DFT results

Compound, Symmetry, expt., Method, Result
alpha-Eu2GeS4, -, "density 4.889 g/cm³ (α, monoclinic, 298 K, calculated from X-ray cell)", r²SCAN, hull distance 0.0 meV per atom; cohesive energy of the solid 4.46 eV/atom; density 4.87 g/cm3
triclinic AsHS4Tl2, No. 1, -, r²SCAN+rVV10, hull distance 44 meV per atom; cohesive energy of the solid 3.06 eV/atom; density 5.31 g/cm3; ΔEf with SOC -0.219 eV/atom
CeBi3S6, P21/m, -, r²SCAN+rVV10, hull distance 5 meV per atom; cohesive energy of the solid 3.99 eV/atom; density 6.19 g/cm3; ΔEf with SOC -0.844 eV/atom
trigonal BaHfS6U, No. 163, -, r²SCAN+rVV10, hull distance 96 meV per atom; cohesive energy of the solid 5.43 eV/atom; density 4.93 g/cm3; ΔEf with SOC -1.746 eV/atom